First-principles data

Measurements on UBrCl2 (phase not stated) find a formation enthalpy of -202.1 kcal/mol (298 K, relative to gaseous Br2 or I2, inferred from tabulated entropies). r²SCAN+rVV10 gives UBrCl2 (Cmcm) a ΔE_hull of 9 meV per atom, a cohesive energy of 4.68 eV atom⁻¹, a density of 6.31 g/cm3 and a formation energy with SOC of -2.108 eV atom⁻¹.

r²SCAN+rVV10 gives Rb2K2HgBi2 (R-3m, rhombohedral) a ΔE_hull of 5 meV per atom, a cohesive energy of 1.81 eV atom⁻¹, a density of 4.34 g/cm3 and a formation energy with SOC of -0.488 eV atom⁻¹.

r2SCAN predicts that Na2CaMgF6 (P2_1/c, monoclinic) has a ΔE_hull of 41 meV per atom, a cohesive energy of 4.70 eV atom⁻¹ and a density of 2.96 g/cm3.

Experimentally, P2O4 (phase not stated) has a density of 2.54 g/cm³ (molecular formula P4O8). r²SCAN+rVV10 gives PO2 (P2_1/m, monoclinic) a ΔE_hull of 101 meV per atom, a cohesive energy of 5.00 eV atom⁻¹ and a density of 2.89 g/cm3.